{"formula": "La11Fe4Ga9", "sg": "Cmmm", "xc": "r²SCAN", "5d orbital population per La atom (occupied states)": 2.3, "band center ε_5d − EF of occupied La states [eV]": -1.89, "4f orbital population per La atom (occupied states)": 0.2, "band center ε_4f − EF of occupied La states [eV]": -1.12, "3d orbital population per Fe atom (occupied states)": 6.7, "band center ε_3d − EF of occupied Fe states [eV]": -2.14}